cubic ScNi4Ga [F-43m, #216] was studied in r²SCAN, where its principal EFG component V_zz at the Sc site equals 0.00 ×10²¹ V/m², its principal EFG component V_zz at the Ni site equals -4.28 ×10²¹ V/m², its asymmetry parameter of the electric field gradient at Ni equals 0.00, its Ni quadrupolar coupling magnitude equals 16.8 MHz, its max. NQR freq. (Ni) equals 8.38 MHz and its principal EFG component V_zz at the Ga site equals 0.00 ×10²¹ V/m².
trigonal NaTlCdCl6 [P-31c, #163] was studied in r2SCAN+rVV10, where its principal EFG component V_zz at the Na site equals -0.036 ×10²¹ V/m², its asymmetry parameter of the electric field gradient at Na equals 0.00, its Na quadrupolar coupling magnitude equals 0.092 MHz, its max. NQR freq. (Na) equals 0.046 MHz, its principal EFG component V_zz at the Tl site equals 1.48 ×10²¹ V/m² and its asymmetry parameter of the electric field gradient at Tl equals 0.00.
Within r2SCAN+U, trigonal Ba3MnSn2O9 [P-3m1, #164] is found to have a principal EFG component V_zz at the Mn site of 0.28 ×10²¹ V/m², an asymmetry parameter of the electric field gradient at Mn of 0.02, a Mn quadrupolar coupling magnitude of 2.25 MHz, a max. NQR freq. (Mn) of 0.676 MHz, a principal EFG component V_zz at the Sn site of -0.29 ×10²¹ V/m² and an asymmetry parameter of the electric field gradient at Sn of 0.01.
orthorhombic Y2PtSb [Amm2, #38] was studied in r2SCAN+rVV10, where its principal EFG component V_zz at the Sb site equals -9.85 ×10²¹ V/m², its asymmetry parameter of the electric field gradient at Sb equals 0.34, its Sb quadrupolar coupling magnitude equals 129 MHz and its max. NQR freq. (Sb) equals 37.9 MHz.
Within r²SCAN, Mg4Hf [I4/mmm] is found to have a principal EFG component V_zz at the Hf site of 14.6 ×10²¹ V/m², an asymmetry parameter of the electric field gradient at Hf of 0.00, a Hf quadrupolar coupling magnitude of 1191 MHz and a max. NQR freq. (Hf) of 255 MHz.
tetragonal YMg2Ga2 [I4/mmm, #139] was studied in r²SCAN, where its principal EFG component V_zz at the Y site equals 2.98 ×10²¹ V/m², its asymmetry parameter of the electric field gradient at Y equals 0.00, its principal EFG component V_zz at the Mg site equals -0.69 ×10²¹ V/m², its asymmetry parameter of the electric field gradient at Mg equals 0.00, its Mg quadrupolar coupling magnitude equals 3.30 MHz and its max. NQR freq. (Mg) equals 0.990 MHz.
Within r²SCAN, tetragonal Rb3TeF8 [I-42m, #121] is found to have a principal EFG component V_zz at the Te site of -3.65 ×10²¹ V/m² and an asymmetry parameter of the electric field gradient at Te of 0.00.
Cs5PaS5 [C2] was studied in r2SCAN+rVV10, where its principal EFG component V_zz at the Pa site equals 56.9 ×10²¹ V/m² and its asymmetry parameter of the electric field gradient at Pa equals 0.08.
Within r²SCAN, SrAgF6 [P-1] is found to have a principal EFG component V_zz at the Ag site of -17.1 ×10²¹ V/m², an asymmetry parameter of the electric field gradient at Ag of 0.12, a principal EFG component V_zz at the Sr site of -4.74 ×10²¹ V/m², an asymmetry parameter of the electric field gradient at Sr of 0.44, a Sr quadrupolar coupling magnitude of 35.0 MHz and a max. NQR freq. (Sr) of 5.74 MHz.
orthorhombic Y2NiIr2 [Immm, #71] was studied in r²SCAN, where its principal EFG component V_zz at the Y site equals -6.87 ×10²¹ V/m², its asymmetry parameter of the electric field gradient at Y equals 0.80, its principal EFG component V_zz at the Ni site equals 2.22 ×10²¹ V/m², its asymmetry parameter of the electric field gradient at Ni equals 0.66, its Ni quadrupolar coupling magnitude equals 8.70 MHz and its max. NQR freq. (Ni) equals 4.65 MHz.
Within r²SCAN, monoclinic PbPdIO6 [C2, #5] is found to have a principal EFG component V_zz at the Pb site of -10.8 ×10²¹ V/m², an asymmetry parameter of the electric field gradient at Pb of 0.48, a principal EFG component V_zz at the I site of 3.25 ×10²¹ V/m², an asymmetry parameter of the electric field gradient at I of 0.29, an I quadrupolar coupling magnitude of 54.1 MHz and a max. NQR freq. (I) of 16.0 MHz.
Within r²SCAN, orthorhombic ScRhAl [Pnma, #62] is found to have a principal EFG component V_zz at the Al site of -1.36 ×10²¹ V/m², an asymmetry parameter of the electric field gradient at Al of 0.81, an Al quadrupolar coupling magnitude of 4.81 MHz and a max. NQR freq. (Al) of 1.31 MHz.